DFT results

r²SCAN+rVV10 run on Ba2PdTe4 (Immm) finished: cell volume = 473.1 Å³, number of formula units Z = 2